Simulation summary

derived from r2SCAN and from AFQMC on cohesion (with the RPA's size correction) gives Li2CN2 in I4/mmm a cohesive energy density (CED) by auxiliary-field QMC of 0.415 eV/Å³.